First-principles data

r2SCAN+rVV10 gives hexagonal Hf(10-10) grown on rhombohedral MgCN2(01-12) a minimum interfacial distance of 2.21 Å and an interface dipole (ID) of 1.17 eV.
DFT (r2SCAN) gives NaCuHfSeS2 (Cmcm) an electron effective mass along the a axis of 0.26 m_0, a c-axis electron effective mass of 3.5 m_0 and an effective mass of electrons along the crystallographic b axis of 4.9 m_0.
DFT (r2SCAN) gives Si_{C} in Ag2CO3 (P21/m) (sublattice concentration 1/6) a lattice parameter a of 3.172 Å, a b of 9.814 Å, a cell parameter along the c axis of 4.905 Å, a ⟨d⟩ from the doped site to its 3 NNs of 1.608 Å and a change in cell volume per atom of 1.581 %.
r2SCAN with spin–orbit coupling gives electrons in SiO2 (C2221) a S at carrier concentration 1e+18 cm⁻³ and T = 300 K of -417 μV/K, a S at carrier concentration 1e+19 cm⁻³ and T = 300 K of -225 μV/K and a S at carrier concentration 1e+20 cm⁻³ and T = 300 K of -75 μV/K.
DFT (PBEsol) predicts that AgSc4AlSe8 (P-42m) has an average high-frequency dielectric constant of 6.749 and a polarization-averaged long-wavelength refractive index of 2.598.
DFT (r2SCAN) gives ScZr2TiO (P4/mmm) a shear elastic modulus of 71.3 GPa, a Young's modulus (Y) of 179 GPa, a Poisson's ratio of 0.25, a mass density of 5.44 g cm⁻³, a bulk modulus B of 121 GPa and a universal anisotropy of 0.20.
HSE06+D3(BJ) predicts that TaWS4 (R3m) (2 + 2 superlattice) has a cell volume per atom of 17.3 Å³/atom.
LAK gives Na2Be4(B2O5)(BO3)2 (P1) a cell volume per atom of 9.6 Å³/atom.
r2SCAN+rVV10 predicts that AgAsSe2 (R-3) has an electron DOS mass mde of 1.2 m_0, a conduction band effective density of states Nc at room temperature of 3.1e+19 per cm³, a ΔE to next CB of 0.36 eV, a mh* of 1.4 m_0, a mdh* of 5.0 m_0 and a VB effective density of states at room temperature of 2.8e+20 per cm³.
DFT (r2SCAN) predicts that SrPd4Te2 (P42/mnm) has a shortest Pd–Te bond length of 2.70 Å and a shortest Sr–Te bond length of 3.22 Å.
LAK gives neutral N_{i} in rock salt ScN (32-atom host supercell, Sc-rich regime) (remark: doubtful: it includes the strain energy of another functional's geometry) an E_f of 8.91 eV.
r2SCAN+rVV10 predicts that C10H12CdN10O4S2 (P21/c) has a C46 of 10.3 GPa.
r2SCAN+rVV10 gives LiBaDyTe3 (Cmcm) an E(VB) − E(VB−1) of 0.01 eV.
r2SCAN+rVV10 predicts that GdSbI6 (C2) has a bulk modulus of 12 GPa.
r2SCAN+rVV10 gives Sc3MgAu4 (Im-3m) a magnetization M of 0.00 Bohr magnetons per atom.
DFT (PBEsol) gives Ir2In2B (Immm) (P = 4.5 GPa) a theoretical bandgap of 0.00 eV.